Computed values

crystal; symmetry; functional; result
Pt4Cd3Al; I4/mmm; PBEsol; "volume of the unit cell 257.0 Å³; number of atoms in the cell 16; volume per atom 16.06 Å³"
Au2BiIn2; Cmc2_1; r²SCAN; volume of the unit cell (20 atoms) 477.5 Å³
AgBSe2; Pna2_1; r²SCAN; volume of the unit cell (16 atoms) 309.6 Å³
Se2Ta; P6_3/mmc; PBE+D3(BJ); "volume of the unit cell (6 atoms) 125.5 Å³; volume per atom 20.91 Å³"
L11 PdPt; -; SOGGA; "volume of the unit cell (hexagonal axes, 6 atoms) 87.28 Å³; volume per atom 14.55 Å³"
BaAg2AlS4; I222; vdW-DF-C09; volume of the unit cell (Z = 2) 356.4 Å³
C2SiTi3; P6_3/mmc; PBE; "volume of the unit cell 145.0 Å³; number of atoms in the cell 12; volume per atom 12.08 Å³"
NbNi2Si4Ti; P2/m; MACE-MPA-0 (machine-learned potential); "volume of the unit cell 108.7 Å³; number of atoms in the cell 8; volume per atom 13.58 Å³"
MgCdSe2; I-42d; LDA; "volume of the unit cell 418.5 Å³; number of atoms in the cell 16"
delafossite CuGaO2; R-3m; PBE; volume of the unit cell (hexagonal axes, Z = 3) 136.4 Å³
CCa2HfN2O2Y2; I4/mmm; r²SCAN; volume of the unit cell (20 atoms) 278.0 Å³
PdSn4Sr; Cmcm; PET-OMAD-S (machine-learned potential); "volume of the unit cell (Z = 4) 599.8 Å³; volume per atom 24.99 Å³"